crystal; space group; method; result
tetragonal Rb2CrI4; I4/mmm; r²SCAN+U+rVV10; "minimum Cr–I interatomic distance 2.83 Å; minimum Rb–I interatomic distance 3.61 Å"
rhombohedral HgCdSeS; R3m; r²SCAN+rVV10; "minimum Hg–S interatomic distance 2.55 Å; minimum Cd–S interatomic distance 2.56 Å; minimum Hg–Se interatomic distance 2.64 Å"
Sc2Ni3Si5; Cmc21; r2SCAN meta-GGA; "minimum Ni–Si interatomic distance 2.23 Å; minimum Sc–Ni interatomic distance 2.53 Å; minimum Sc–Si interatomic distance 2.71 Å"
orthorhombic La4AgAuN; Cmcm; r2SCAN meta-GGA; "minimum La–N interatomic distance 2.55 Å; minimum La–Au interatomic distance 2.93 Å; minimum La–Ag interatomic distance 2.96 Å"
ZnInSb; Pnma; r²SCAN+rVV10; "minimum Zn–Sb interatomic distance 2.67 Å; minimum Zn–In interatomic distance 3.16 Å"
CuFeAlO4; P21; r²SCAN+U; "minimum Fe–O interatomic distance 1.84 Å; minimum Al–O interatomic distance 1.85 Å; minimum Cu–O interatomic distance 1.92 Å"
triclinic CuAm2(SO4)2(TeO3)2; P-1; r2SCAN meta-GGA; "minimum S–O interatomic distance 1.46 Å; minimum Te–O interatomic distance 1.89 Å; minimum Cu–O interatomic distance 1.94 Å; minimum Am–O interatomic distance 2.37 Å"
Cu19Ge16; P1; r2SCAN meta-GGA; "minimum Cu–Ge interatomic distance 2.41 Å; minimum Cu–Cu interatomic distance 2.42 Å"
Li3Pu2TiS6; C2/m; r2SCAN meta-GGA; "minimum Li–S interatomic distance 2.55 Å; minimum Ti–S interatomic distance 2.55 Å; minimum Pu–S interatomic distance 2.76 Å"
rhombohedral Ag6Al; R-3; r2SCAN meta-GGA; "minimum Ag–Ag interatomic distance 2.82 Å; minimum Ag–Al interatomic distance 2.86 Å"
orthorhombic PrSiP3; Pna2_1; r2SCAN meta-GGA; "minimum Si–P interatomic distance 2.19 Å; minimum P–P interatomic distance 2.26 Å; minimum Pr–P interatomic distance 2.95 Å"
orthorhombic indium monoselenide; Pnnm; r²SCAN+rVV10; minimum In–Se interatomic distance 2.64 Å